Compound & Symmetry & Method & Result \\
\hline
orthorhombic Rb$_{2}$SiAs$_{2}$ & Ibam & r2SCAN+rVV10 & Rb-projected mean phonon frequency 72 cm^-1; Si-projected mean phonon frequency 328 cm^-1; As-projected mean phonon frequency 140 cm^-1 \\
orthorhombic Ag$_{2}$ZnSnTe$_{2}$S$_{2}$ & Fmm2 & r2SCAN+rVV10 & DOS-weighted average phonon frequency ω$_{av}$ 139 cm^-1; Debye temperature Θ$_{D}$ based on the mean phonon frequency ⟨ω⟩ 266 K; largest phonon band gap 37 cm^-1; ZPE 25.8 meV atom⁻¹; heat capacity per unit mass at constant volume and 298 K 0.264 kJ/(kg K) \\
monoclinic BaSi$_{7}$N$_{10}$ & Pc & r2SCAN & Ba-projected mean phonon frequency 72 cm^-1; Si-projected mean phonon frequency 542 cm^-1; N-projected mean phonon frequency 657 cm^-1 \\
rhombohedral CdIn$_{4}$P$_{4}$S & R3m & r2SCAN+rVV10 & Cd-projected mean phonon frequency 96 cm^-1; In-projected mean phonon frequency 123 cm^-1; P-projected mean phonon frequency 292 cm^-1; S-projected mean phonon frequency 241 cm^-1 \\